Computed values

PBEsol run on ordered Mg0.5Zn0.5 in R-3m, #166 finished: unit cell volume (hexagonal axes, 6 atoms) = 103.9 Å³
r2SCAN+rVV10 run on CoAc2Si in P-6m2, #187 finished: unit-cell volume = 238.0 Å³, number of formula units Z = 2
MACE-MPA-0+D3(BJ) (machine-learned potential) run on C12H10Br2ZnN2O4 in P-1 finished: unit-cell volume = 356.0 Å³, number of atoms in the cell = 31, volume per atom = 11.48 Å³
PET-OMat-S (machine-learned potential) run on SnIn3Cu2Au2 in Pmm2, #25 finished: cell volume (8 atoms) = 162.1 Å³, volume per atom = 20.26 Å³
r2SCAN run on U7B2C7 in Cmmm finished: cell volume V (Z = 2) = 455.4 Å³
r2SCAN+rVV10 run on W2O2I7Br in P1, #1 finished: unit cell volume = 364.8 Å³, number of formula units Z = 1
HSE06 run on ZnAgRuV in F-43m, #216 finished: volume of the unit cell (16 atoms) = 235.7 Å³, volume per atom = 14.73 Å³
revTPSS run on SrGe2Se3 in Immm, #71 finished: conventional cell volume (12 atoms) = 294.1 Å³
r2SCAN+rVV10 run on Sc3KS5 in Pnma, #62 finished: unit cell volume (36 atoms) = 823.3 Å³, volume per atom = 22.87 Å³
vdW-DF-cx run on Na4SeS5 in Cm finished: conventional cell volume = 426.7 Å³, number of atoms in the cell = 20
PBEsol run on α-potassium tetrahydridoborate in F-43m, #216 finished: unit cell volume = 281.7 Å³, number of formula units Z = 4, volume per atom = 11.74 Å³
r2SCAN+rVV10 run on Cu3TlS2 in C2/m, #12 finished: cell volume V (Z = 4) = 420.7 Å³, volume per atom = 17.53 Å³
SevenNet-0 (machine-learned potential) run on Cs2AuCuO2 in C2/m finished: cell volume (12 atoms) = 350.2 Å³
PBEsol run on Cd3STe2 in P-3m1, #164 finished: volume of the conventional unit cell = 147.2 Å³, number of formula units Z = 1
r2SCAN run on Sb3Se2 in R-3m, #166 finished: unit cell volume (hexagonal axes, Z = 3) = 427.4 Å³, volume per atom = 28.49 Å³
rev-vdW-DF2 run on NbZr2Hf2S10 in P3m1, #156 finished: unit-cell volume = 324.9 Å³, number of formula units Z = 1
LDA run on Mg2TiSnO6 in R3 finished: volume of the conventional unit cell (hexagonal axes) = 315.9 Å³, number of atoms in the cell = 30, volume per atom = 10.53 Å³
r2SCAN run on Li2CuNi5 in I4/mmm finished: cell volume V (Z = 2) = 170.7 Å³, volume per atom = 10.67 Å³
LDA run on InSc2SbTe6 in Cm, #8 finished: unit cell volume = 593.5 Å³, number of atoms in the cell = 20
rev-vdW-DF2 run on Mo2ReSe4Te2 in P3m1, #156 finished: unit cell volume (Z = 1) = 205.8 Å³, volume per atom = 22.87 Å³
r2SCAN+rVV10 run on Pb4ZrTi3O12 in I4mm finished: unit cell volume = 522.8 Å³, number of atoms in the cell = 40
PET-MAD-S 1.6 (machine-learned potential) run on In3Se in R-3m, #166 finished: volume of the unit cell (hexagonal axes, 12 atoms) = 322.6 Å³
MACE-MPA-0 (machine-learned potential) run on Ba2OBr2 in Ibam finished: unit cell volume = 667.5 Å³, number of formula units Z = 4, volume per atom = 33.37 Å³
revPBE run on titanium monoaluminide (TiAl) in R-3m, #166 finished: cell volume V (hexagonal axes, 6 atoms) = 102.5 Å³